DFT results

crystal  symmetry  functional  result
CdGa2O4  P-42m  r2SCAN  volume of the conventional unit cell 99.33 Å³; number of formula units Z 1; volume per atom 14.19 Å³
cubic MgHf<sub>3</sub>N<sub>4</sub>  Pm-3m  BEEF-vdW  volume of the conventional unit cell (Z = 1) 91.32 Å³
monoclinic Ga<sub>5</sub>AlN<sub>6</sub>  Cm  PET-OMAD-S (machine-learned potential)  volume of the conventional unit cell (Z = 2) 269.5 Å³; volume per atom 11.23 Å³
orthorhombic TiIrGeSi  Cmmm  PBEsol  volume of the conventional unit cell 227.7 Å³; number of formula units Z 4
Be2AuGaSe4  I-42m  r2SCAN  volume of the conventional unit cell 330.2 Å³; number of atoms in the cell 16
rhombohedral RaIn<sub>2</sub>Br<sub>6</sub>  R3  HSE06+D3(BJ)  volume of the conventional unit cell (hexagonal axes) 1017 Å³; number of atoms in the cell 27; volume per atom 37.67 Å³
wurtzite aluminium antimonide  P6<sub>3</sub>mc  PBEsol0  volume of the conventional unit cell (Z = 2) 114.6 Å³
BiAlO3  Cm  r2SCAN  volume of the conventional unit cell 118.9 Å³; number of atoms in the cell 10
rhombohedral ordered Mg<sub>0.4</sub>Cd<sub>0.4</sub>Zn<sub>0.2</sub>S  R3m  r2SCAN  volume of the conventional unit cell (hexagonal axes) 552.4 Å³; number of atoms in the cell 30; volume per atom 18.41 Å³
orthorhombic Pd<sub>2</sub>B  Pnnm  PBEsol  volume of the conventional unit cell 74.45 Å³; number of atoms in the cell 6; volume per atom 12.41 Å³
monoclinic Sc<sub>2</sub>Rh<sub>4</sub>ZnGe  C2/m  PET-OMat-S (machine-learned potential)  volume of the conventional unit cell (16 atoms) 242.3 Å³
cubic TaCoSi  F-43m  r2SCANh  volume of the conventional unit cell (12 atoms) 173.3 Å³; volume per atom 14.44 Å³
trigonal lithium calcium orthosilicate  P-3m1  LDA  volume of the conventional unit cell 85.00 Å³; number of formula units Z 1
monoclinic PtSeO<sub>3</sub>  P2<sub>1</sub>/m  r2SCAN+rVV10  volume of the conventional unit cell 145.5 Å³; number of formula units Z 2
Mg4OsN4  P-43m  PET-OMat-S (machine-learned potential)  volume of the conventional unit cell 114.6 Å³; number of atoms in the cell 9
tetragonal BiZn<sub>2</sub>Ta<sub>3</sub>O<sub>12</sub>  P-42<sub>1</sub>m  r2SCAN  volume of the conventional unit cell 425.2 Å³; number of formula units Z 2
orthorhombic Ni<sub>2</sub>GaGe<sub>2</sub>  Pmmn  r2SCAN+rVV10  volume of the conventional unit cell (Z = 2) 137.8 Å³
TiTa3S6  P63/mcm  rev-vdW-DF2  volume of the conventional unit cell (20 atoms) 353.8 Å³
cubic PtSi<sub>2</sub>  Fm-3m  SOGGA  volume of the conventional unit cell 188.9 Å³; number of formula units Z 4
monoclinic TaV<sub>2</sub>N  C2/m  r2SCAN  volume of the conventional unit cell 98.64 Å³; number of formula units Z 2; volume per atom 12.33 Å³
Sn3Ge4Si2C  Cm  GFN1-xTB (tight binding)  volume of the conventional unit cell (Z = 2) 441.5 Å³
Gd2RhSi3  P63/mmc  PBE+U  volume of the conventional unit cell (24 atoms) 471.4 Å³
monoclinic K<sub>2</sub>AuCuSe<sub>2</sub>  C2/m  SG4  volume of the conventional unit cell 375.3 Å³; number of formula units Z 2; volume per atom 31.27 Å³
Pb2ZrSnO6  Imm2  PBEsol  volume of the conventional unit cell (20 atoms) 283.2 Å³
trigonal Co<sub>3</sub>NiSn<sub>2</sub>  P-3  r2SCAN  volume of the conventional unit cell (30 atoms) 457.8 Å³; volume per atom 15.26 Å³
orthorhombic LaPrS<sub>3</sub>  Pnma  r2SCAN+rVV10  volume of the conventional unit cell (Z = 4) 491.6 Å³; volume per atom 24.58 Å³
orthorhombic platinum monosilicide  -  SevenNet-l3i5 (machine-learned potential)  volume of the conventional unit cell 123.1 Å³; number of formula units Z 4
NbNiSi3  Cmmm  HSE06  volume of the conventional unit cell (Z = 4) 281.4 Å³
orthorhombic HfV<sub>5</sub>  Cmmm  WC  volume of the conventional unit cell 174.0 Å³; number of formula units Z 2
Ga2AlN3  I-4m2  PBEsol  volume of the conventional unit cell 132.9 Å³; number of atoms in the cell 12
orthorhombic Sc<sub>5</sub>As<sub>2</sub>Se<sub>2</sub>  Cmce  r2SCAN  volume of the conventional unit cell (Z = 4) 708.1 Å³; volume per atom 19.67 Å³
RbBaGdH6  P-6  r2SCAN  volume of the conventional unit cell (Z = 1) 140.2 Å³; volume per atom 15.58 Å³